Simulation summary

According to r2SCAN+rVV10, Pm-3m LaSn3(110) on Im-3 IrP3(110) has a shortest interatomic distance across the interface of 2.58 Å and a potential step due to the interface dipole of -1.03 eV.

At the r2SCAN level, Pd6Ca2As [No. 166] shows a Ca 3d partial density of states at the Fermi level per eV per Ca atom of 0.094, a Pd 4d partial density of states at the Fermi level per eV per Pd atom of 0.20, an As 4s partial density of states at the Fermi level per eV per As atom of 0.032 and an As 4p partial density of states at the Fermi level per eV per As atom of 0.41.

At the r2SCAN level, Sc3Hf4ZrN8 [R-3m] shows a Hf–N nearest-neighbor distance of 2.24 Å, a Sc–N nearest-neighbor distance of 2.27 Å and a Zr–N nearest-neighbor distance of 2.28 Å.

According to r2SCAN, tungsten trioxide [No. 113] has a calculated direct band gap with SOC of 1.56 eV. Experimentally, WO3 (P21/c) has a smallest direct gap of 3.5 eV (direct optical gap, photoelectrochemical).

According to r2SCAN+rVV10, AmHgCsSe3 [No. 63] has a μ_0M_s of 0.37 T and an electron spin polarisation at εF of 100 %.

At the r2SCAN+rVV10 shifted to the HSE06 gap level, MgNaBr3 [No. 188] shows a lowest photon energy with direct absorption coefficient α_dir ≥ 1 μm⁻¹ of 5.46 eV, a calculated absorption onset relative to the band gap of 0.02 eV, a lowest photon energy with direct absorption coefficient α_dir ≥ 10 μm⁻¹ of 6.33 eV, a direct optical absorption coefficient α at λ = 589 nm of 0.00 per μm and a η_max of an ideal 0.5 μm thick solar cell (direct transitions only) of 0.0 %.

According to PBEsol, Ga2SSe2 [No. 44] has a CBM effective mass of 0.15 mₑ.

At the r2SCAN+rVV10 level, the (20-1) surface of Cs2SbOF5 [Cm] shows a surface energy γ of 0.25 J m⁻².

At the r2SCAN+rVV10 level, the CaCN2(11-20) (R-3m)/Ba3P4(010) (Fdd2) interface shows a W_sep of 0.95 J m⁻², a shortest interatomic distance across the interface of 2.74 Å and a potential step due to the interface dipole of -0.36 eV.

According to r2SCAN, Rb2InNpO6 [Fm-3m] has an electron DOS effective mass of 48 mₑ, an effective DOS Nc (T = 300 K) of 8.4e+21 cm^-3, an energy offset of the second conduction band from the first of 0.86 eV, an effective mass of a hole (m*h) of 2.5 mₑ, an effective hole mass for density of states calculations of 17 mₑ and a VB effective density of states at 300 K of 1.7e+21 cm^-3.

According to r2SCAN, LaMoBO6 [P21/c] has an elastic tensor component C46 of 4.2 GPa.

According to r2SCAN, AuPd2As [No. 63] has an absorption cross section per particle volume (C_abs/V) for a small sphere immersed in water, 400 to 700 nm of 18 μm²/μm³ and an absorption cross section per particle volume (C_abs/V) for a small sphere immersed in water, 700 to 1350 nm of 5.0 μm²/μm³.